{"formula": "Ga2MgTe4", "sg": "I-4", "xc": "r2SCAN+rVV10", "magnetic moment per formula unit [μB]": 0.00}
{"formula": "NbCrSr2O6", "sg": "Fm-3m", "xc": "PBEsol+SOC", "remark": "not the ground state", "magnetic moment per formula unit [μB]": 3.00}